Calculated properties

Q: What does r2SCAN meta-GGA give for CaCN2 [P63/mmc]?
A: The total magnetic moment per formula unit is 0.00 μB.

Task: estimate the r2SCAN meta-GGA result for Zr2Fe3Ni [P63/mmc] (remark: the magnetic order is undecided).
Answer: total magnetic moment per formula unit 0.00 μB

Q: What does r2SCAN+rVV10 give for the copper manganese indium selenide CuMnIn2Se4 [I-42m]?
A: The total magnetic moment per formula unit is 4.46 μB.

Q: What does HSE06 hybrid DFT give for B2PbSe4 [Pmna]?
A: The total magnetic moment per formula unit is 0.00 μB.

Task: estimate the HSEsol result for Fe15GdInO48Si15 [P1].
Answer: total magnetic moment per formula unit 3.00 μB

Q: What does GGA-PBE give for HgI6Te [P1]?
A: The total magnetic moment per formula unit is 0.00 μB.

Q: What does r2SCAN+D3 give for Heusler GaMnRu2 (remark: in its own antiferromagnetic order)?
A: The total magnetic moment per formula unit is 0.00 μB.

Q: What does r2SCAN meta-GGA give for the manganese rhodium oxide Mn2RhO6 [P-31m] (remark: the magnetic order is undecided)?
A: The total magnetic moment per formula unit is 0.00 μB.

Task: estimate the LAK result for NiS [Fm-3m].
Answer: total magnetic moment per formula unit 0.00 μB

Task: estimate the PBE0 result for pyrite-type MnSe2 (remark: in its own antiferromagnetic order).
Answer: total magnetic moment per formula unit 0.00 μB

Task: estimate the r2SCAN+rVV10 result for the lanthanum germanide La5Ge3 [P63/mcm] (remark: the magnetic order is undecided).
Answer: total magnetic moment per formula unit 1.41 μB

Q: What does HSE06 hybrid DFT give for the manganese molybdenum oxide MnMo2O4 [Ima2]?
A: The total magnetic moment per formula unit is 0.00 μB.

Q: What does HSE06+D3 give for CdIn2SiSb4 [I-42m]?
A: The total magnetic moment per formula unit is 0.00 μB.

Task: estimate the r2SCAN meta-GGA result for C2Hf4InS [P-6m2].
Answer: total magnetic moment per formula unit 0.00 μB

Q: What does GGA-PBEsol give for the gadolinium yttrium titanium oxide GdY3Ti4O12 [Pm] (remark: not the ground state)?
A: The total magnetic moment per formula unit is 9.78 μB.

Q: What does r2SCAN meta-GGA give for the scandium magnesium gallium carbide Sc2MgGaC [P4/mmm]?
A: The total magnetic moment per formula unit is 0.00 μB.